Simulation summary

At the r²SCAN+U level, NaCr(SO₄)₂ (C2/m) shows a ΔE_hull of 0.0 meV atom⁻¹ and a calculated density of 3.07 g/cm3. At the r²SCAN+U level, Lu₂Co(SO₄)₂(TeO₃)₂ (P-1) shows a ΔE_hull of 0.0 meV atom⁻¹, a calculated density of 5.31 g/cm3 and a formation energy with SOC of -2.111 eV/atom.